Calculated properties

## (101̄0)-oriented BaCu₂Al₃ surface in P6/mmm
the study of adsorption in HSE06 (starting from r2SCAN+rVV10's structures) results
hydrogen adsorption energy calculated with the HSE06 hybrid functional: -0.52 eV

## (101̄)-oriented ordered Hf₁.₅Zr₀.₅N surface in Pm
the study of adsorption in HSE06 (starting from r2SCAN's structures) results
remark: on one of two sides that nearly tie
hydrogen adsorption energy calculated with the HSE06 hybrid functional: -1.26 eV

## (010)-oriented LaPdIn₂ surface in Cmcm
the study of adsorption in HSE06 (starting from r2SCAN's structures) results
hydrogen adsorption energy calculated with the HSE06 hybrid functional: -0.26 eV
sulfur adsorption energy calculated with the HSE06 hybrid functional: -2.147 eV
E_ads(H) − E_ads(S) (HSE06): 1.89 eV

## (101̄4)-oriented SrZrN₂ surface in R3̄m
the study of adsorption in HSE06 (starting from r2SCAN's structures) results
remark: at this coverage
hydrogen adsorption energy calculated with the HSE06 hybrid functional: -0.26 eV